DFT results

magnesium metaphosphate (MgP2O6) (C2/c), at a temperature of 300 K
functional: r²SCAN
ω at 50% κ_ph accumulation: 80 1/cm
ω at 90% κ_ph accumulation: 311 1/cm

LaRuNiP2 (I-4m2)
functional: r²SCAN
ρ × λ parallel to the c axis: 19.96 10⁻¹⁶ Ω m²